{"formula": "thortveitite-type Sc2Si2O7", "xc": "DFT-r2SCAN", "E_hull [meV atom⁻¹]": 0.0, "cohesion energy [eV atom⁻¹]": 6.83, "theoretical density [g/cm³]": 3.39, "measured": "density = 3.39 g/cm³"}